{"formula": "tetragonal MnAu2GeS4", "sg": "I-4, #82", "xc": "PBEsol+SOC", "total spin moment per formula unit [μB]": 0.00}
{"formula": "tetragonal HfThSi2O8", "sg": "I-4m2, #119", "xc": "r2SCAN", "total spin moment per formula unit [μB]": 0.00}
{"formula": "rock-salt scandium monoselenide", "xc": "r2SCAN+rVV10", "total spin moment per formula unit [μB]": 0.00}
{"formula": "triclinic MoLi2Na2O4", "sg": "P-1, #2", "xc": "r2SCAN+U", "total spin moment per formula unit [μB]": 0.00}
{"formula": "orthorhombic FeNa2KO3", "sg": "Pnma, #62", "xc": "r2SCAN", "total spin moment per formula unit [μB]": 0.00}
{"formula": "tetragonal Bi2LaK3", "sg": "I-42d, #122", "xc": "r2SCAN+rVV10", "total spin moment per formula unit [μB]": 0.00}
{"formula": "tetragonal Ni3Co3Mn2", "sg": "P4mm, #99", "xc": "SCAN", "remark": "another spin order may be lower", "total spin moment per formula unit [μB]": 14.35}
{"formula": "monoclinic MnCuP2Se6", "sg": "C2, #5", "xc": "r2SCAN+rVV10", "total spin moment per formula unit [μB]": 4.0}